[r2SCAN] ZrIn (space group I4_1/amd): interband ε2 (3 eV) = 14, interband ε2 (5 eV) = 9.4
[r2SCAN] Y2IrZn (space group P21/m): interband ε2 (3 eV) = 12, interband ε2 (5 eV) = 6.0
[r2SCAN] LaIn (space group Cmcm): interband ε2 (3 eV) = 11, interband ε2 (5 eV) = 7.6
[r2SCAN+U] Rb5UO5 (space group C2/m): interband ε2 (0.5 eV) = 1.4, interband ε2 (0.75 eV) = 0.45, interband ε2 (1 eV) = 0.33, interband ε2 (1.25 eV) = 0.21, interband ε2 (1.5 eV) = 0.23, interband ε2 (2 eV) = 0.70
[r2SCAN+rVV10] Ag2SnSe2 (space group C2/c): interband ε2 (3 eV) = 12, interband ε2 (5 eV) = 7.2
[r2SCAN] La2RhCuZn4 (space group Amm2): interband ε2 (3 eV) = 12, interband ε2 (5 eV) = 6.9
[r2SCAN] Au5As (space group Amm2): interband ε2 (3 eV) = 11, interband ε2 (5 eV) = 5.9
[r2SCAN] Ti3FeB7 (space group Cmcm): interband ε2 (3 eV) = 15, interband ε2 (5 eV) = 9.7
[r2SCAN] Rh2IrGa3 (space group P4/mmm): interband ε2 (3 eV) = 12, interband ε2 (5 eV) = 5.4
[r2SCAN] La2Cu4Zn5 (space group Fmmm): interband ε2 (0.5 eV) = 88, interband ε2 (0.75 eV) = 53, interband ε2 (1 eV) = 38, interband ε2 (1.25 eV) = 30, interband ε2 (1.5 eV) = 21, interband ε2 (2 eV) = 18
[r2SCAN+rVV10] BaPtAuSb2 (space group P2_1/m): interband ε2 (0.5 eV) = 82, interband ε2 (0.75 eV) = 36, interband ε2 (1 eV) = 21, interband ε2 (1.25 eV) = 13, interband ε2 (1.5 eV) = 10, interband ε2 (2 eV) = 11
[r2SCAN+rVV10] Sr3LaTe4 (space group Cmmm): interband ε2 (3 eV) = 1.6, interband ε2 (5 eV) = 6.6